{"formula": "barium neodymium nickel oxide (BaNd2NiO5)", "sg": "Immm", "case": "(010)-oriented surface", "xc": "r2SCAN+U", "remark": "4f levels left out", "surface ionization potential [eV]": 5.44}
{"formula": "palladium oxide (PdO2)", "sg": "P-3m1", "case": "(0001)-oriented surface", "xc": "r2SCAN+rVV10", "surface ionization potential [eV]": 7.74}
{"formula": "bismuth telluride (BiTe2)", "sg": "C2/m", "case": "(001)-oriented surface, top layer Te, then Bi, from the bulk band edges", "xc": "HSE06", "surface ionization potential [eV]": 4.77}
{"formula": "Sn3S4Se2", "sg": "R3", "case": "2D sheet, thickness of 3 layers", "xc": "MS-PBEl", "remark": "doubtful", "surface ionization potential [eV]": 6.02}
{"formula": "calcium platinum fluoride (CaPtF6)", "sg": "P-31c", "case": "(11-20)-oriented surface, top layer F, then 2 F, from the bulk band edges", "xc": "HSE06", "surface ionization potential [eV]": 9.38}
{"formula": "sodium hafnium oxide (Na2HfO3)", "sg": "C2/m", "case": "(10-1)-oriented surface", "xc": "r2SCAN", "surface ionization potential [eV]": 5.19}
{"formula": "Han purple (BaCuSi2O6)", "sg": "I4/mmm", "case": "(001)-oriented surface", "xc": "r2SCAN", "surface ionization potential [eV]": 3.46}
{"formula": "aluminum titanium oxide (Al4TiO8)", "sg": "C2/m", "case": "(20-1)-oriented surface, top layer O, then Al, from the bulk band edges", "xc": "r2SCAN", "surface ionization potential [eV]": 9.22}
{"formula": "Hg3Zn2Te5", "sg": "R3m", "case": "(11-20) surface, 6.7 Å film", "xc": "N12", "surface ionization potential [eV]": 4.83}
{"formula": "ZnMn3O7", "sg": "R-3", "case": "(10-14) surface, ending in half a plane of O over O, half a plane of Zn, Mn, half a plane of O and Mn, from the bulk band edges", "xc": "HSE06", "surface ionization potential [eV]": 7.92}
{"formula": "AgNbO(SeO3)2", "sg": "Cmcm", "case": "(110)-oriented surface, top layer O, then half a layer of Ag, Se and 3 O, from the bulk band edges", "xc": "HSE06", "surface ionization potential [eV]": 6.93}
{"formula": "gold sulfide (Au2S)", "sg": "Pn-3m", "case": "(110)-oriented surface", "xc": "r2SCAN", "surface ionization potential [eV]": 5.94}
{"formula": "Ba2VS4", "sg": "P21/m", "case": "(10-1) surface, ending in Ba over S, from the bulk band edges", "xc": "HSE06", "surface ionization potential [eV]": 3.88}
{"formula": "zinc molybdenum oxide (ZnMo2O4)", "sg": "Fd-3m", "case": "(111)-oriented surface, top layer half a layer of Mo, then Zn, from the bulk band edges", "xc": "r2SCAN+U", "surface ionization potential [eV]": 3.87}
{"formula": "CaTlTeI", "sg": "R3m", "case": "2D sheet, thickness of 2 layers", "xc": "SCAN+rVV10", "remark": "doubtful", "surface ionization potential [eV]": 6.12}
{"formula": "EuMoO4F", "sg": "P2_1/c", "case": "(100)-oriented surface, top layer O, then half a layer of O, Mo, O and O, from the bulk band edges", "xc": "r2SCAN", "surface ionization potential [eV]": 9.06}